DFT results

Li2YScSe2S2 (P2/m, No. 10); r²SCAN; unit cell volume (Z = 1) 164.7 Å³
calcium hydrogen phosphate (P-1, No. 2); r²SCAN; conventional cell volume 156.8 Å³; number of formula units Z 2; volume per atom 11.20 Å³
B2H5Cl (P2_1, No. 4); r²SCAN+D4; volume of the conventional unit cell (16 atoms) 203.8 Å³
SiCN2 (Pmn21); r²SCAN; unit-cell volume 71.43 Å³; number of formula units Z 2; volume per atom 8.929 Å³
Cr2Ru3Al (P-3m1, No. 164); PBEsol; unit cell volume 76.92 Å³; number of atoms in the cell 6
YZrCo6B4 (P6/mmm); r²SCAN; volume of the unit cell (12 atoms) 125.9 Å³
Sc3Co4P4 (Immm); r²SCAN; cell volume V (Z = 2) 287.1 Å³
ordered Mg0.5Zn0.5Sn0.5Si0.5O3 (R3, No. 146); MACE-MPA-0+D3(BJ) (machine-learned potential); unit cell volume (hexagonal axes, 30 atoms) 308.5 Å³
LiCuAg2Cl4 (I-42m, No. 121); HSE06; cell volume V (16 atoms) 379.9 Å³
rock-salt magnesium sulphide (Fm-3m, No. 225); SevenNet-l3i5 (machine-learned potential); cell volume (Z = 4) 142.9 Å³
Hg4Cr2As3I3 (Pm, No. 6); PBEsol; unit cell volume (Z = 1) 361.1 Å³; volume per atom 30.09 Å³
Cd3HgO4 (C2/m); MACE-MPA-0 (machine-learned potential); cell volume V 230.6 Å³; number of formula units Z 2
C5H2F2N2O3 (P2_1/c, No. 14); r²SCAN+rVV10; unit cell volume 587.4 Å³; number of atoms in the cell 56
TiNbMoSi (P4mm, No. 99); r²SCAN+rVV10; unit cell volume (4 atoms) 62.70 Å³; volume per atom 15.68 Å³
Sc4SiS3 (I4/mmm, No. 139); r²SCAN; unit-cell volume 294.7 Å³; number of formula units Z 2
zinc tantalate (Imm2, No. 44); PBEsol; unit cell volume (18 atoms) 216.4 Å³; volume per atom 12.02 Å³
cesium manganese ferrocyanide (Fm-3m, No. 225); r²SCAN; cell volume 1154 Å³; number of formula units Z 4
RuAu (P4/nmm, No. 129); HSE06; unit cell volume 61.86 Å³; number of formula units Z 2
silver bismuth disulfide (P6_3mc, No. 186); r²SCAN; cell volume V (8 atoms) 197.1 Å³
La3PdAg2 (Cmmm, No. 65); r²SCAN; unit cell volume 318.7 Å³; number of atoms in the cell 12
Ti6MoCu (Pmmm, No. 47); r²SCAN; unit cell volume 128.7 Å³; number of formula units Z 1; volume per atom 16.09 Å³
ordered Sn0.25Si0.75 (Pmmn, No. 59); r²SCAN; unit-cell volume (8 atoms) 187.0 Å³
scheelite-type HfSiO4 (I41/a); r²SCAN; unit-cell volume 233.0 Å³; number of atoms in the cell 24
SiC3 (P-4m2, No. 115); LDA; conventional cell volume (Z = 1) 30.99 Å³
half-Heusler HfCoSb (F-43m); HSE06; unit-cell volume (12 atoms) 216.8 Å³
MgGa2GeN4 (Pm); LDA; conventional cell volume (Z = 1) 91.57 Å³
Zr3ScN4 (Pm-3m, No. 221); PBE; volume of the conventional unit cell (8 atoms) 95.57 Å³; volume per atom 11.95 Å³
SnO(OH)2 (Cm, No. 8); r²SCAN+rVV10; volume of the conventional unit cell 252.2 Å³; number of formula units Z 4
ZrSnS4 (Imma, No. 74); r²SCAN+rVV10; unit cell volume (Z = 4) 561.8 Å³; volume per atom 23.41 Å³
H2ZrWO6 (R-3, No. 148); PBEsol; cell volume (hexagonal axes, Z = 3) 273.0 Å³; volume per atom 9.101 Å³
MgHfCl6 (P-31c); r²SCAN+rVV10; unit cell volume 402.2 Å³; number of formula units Z 2; volume per atom 25.14 Å³
VGaCo2 (P4/mmm); SevenNet-l3i5 (machine-learned potential); cell volume (Z = 1) 47.36 Å³